Simulation summary

GGA-PBEsol run on ilmenite-type NbNaO3 finished: unit cell volume (hexagonal axes, Z = 6) = 384.0 Å³